Task: estimate the r2SCAN+U result for NaNpO₃ (sodium neptunium oxide) [Cc].
Answer: magnetisation 0.32 T

Q: What does hybrid DFT (HSE06) give for C₁₀H₁₀CoI [Cmcm]?
A: The computed band gap is 2.8 eV.

Task: estimate the r2SCAN+U result for Cs₃CuZn₂F₉ (cesium copper zinc fluoride) [C2/m].
Answer: volume 16 Å³ per atom

Task: estimate the r2SCAN+rVV10 result for the single-layer PdS₂/Au (111) interface.
Answer: unrelaxed work of separation 0.665 J/m², spacing 2.635 Å, work function of the contact 5.363 eV and change of vacuum level on adding the sheet -0.718 eV